Calculated properties

G₀W₀@r2SCAN run on Ba8Ti3Nb4O24 (P3m1) finished: computed electronic energy gap E_g in the G0W0 approximation = 3.83 eV
G₀W₀@r2SCAN run on HgF2 (P4_2/mnm) finished: computed electronic energy gap E_g in the G0W0 approximation = 3.68 eV